Calculated properties

Task: estimate the PBEsol result for HfCo5NiGe6 (space group Cmm2).
Answer: unit cell volume (26 atoms) 331.8 Å³ and volume per atom 12.76 Å³

Q: What does optB88-vdW give for TaHf2S4Te2 (space group Cm, no. 8)?
A: The cell volume V is 437.3 Å³ and the number of atoms in the cell is 18.

Q: What does r2SCAN give for Sr2La2Cr3MoO12 (space group C2/m)?
A: The cell volume is 474.0 Å³ and the number of formula units Z is 2.

Task: estimate the rMS-RPBEl result for ZrCuGa (space group F-43m, no. 216).
Answer: conventional cell volume 211.9 Å³, number of formula units Z 4 and volume per atom 17.66 Å³

Q: What does r2SCAN give for Au2S (space group Pn-3m, no. 224)?
A: The conventional cell volume (6 atoms) is 147.1 Å³ and the volume per atom is 24.52 Å³.

Task: estimate the r2SCAN result for Nb3TiCN3 (space group P4mm, no. 99).
Answer: cell volume (8 atoms) 84.74 Å³

Q: What does r2SCAN give for La3RuIn (space group Pm-3m, no. 221)?
A: The unit cell volume is 162.5 Å³ and the number of atoms in the cell is 5.

Q: What does r2SCAN give for Nb4WB6 (space group Cmmm)?
A: The unit cell volume is 233.8 Å³ and the number of atoms in the cell is 22.

Q: What does r2SCAN give for Cs2TlBiF6 (space group Fm-3m, no. 225)?
A: The volume of the conventional unit cell (40 atoms) is 938.4 Å³.

Task: estimate the MS-B86bl result for IrAl2 (space group P-62m, no. 189).
Answer: cell volume 130.8 Å³ and number of formula units Z 3

Q: What does PBEsol give for LiNiAl5 (space group P4/mmm, no. 123)?
A: The cell volume V is 107.3 Å³, the number of atoms in the cell is 7 and the volume per atom is 15.33 Å³.

Q: What does r²SCAN+rVV10 give for BaLaS2 (space group R-3m, no. 166)?
A: The cell volume (hexagonal axes) is 339.8 Å³ and the number of formula units Z is 3.

Q: What does HSE06+D3(BJ) give for ScSiSe3 (space group R-3, no. 148)?
A: The volume of the unit cell (hexagonal axes, Z = 6) is 686.4 Å³.

Q: What does MACE-MPA-0 (machine-learned potential) give for GaAl3Sb2As2 (space group Amm2)?
A: The unit cell volume is 423.2 Å³ and the number of formula units Z is 2.

Q: What does PET-MAD-S 1.6 (machine-learned potential) give for Ag2LuGaSe4 (space group I-4, no. 82)?
A: The cell volume (Z = 2) is 430.6 Å³.

Q: What does WC give for BaGaGeH (space group P3m1, no. 156)?
A: The volume of the unit cell (4 atoms) is 82.93 Å³ and the volume per atom is 20.73 Å³.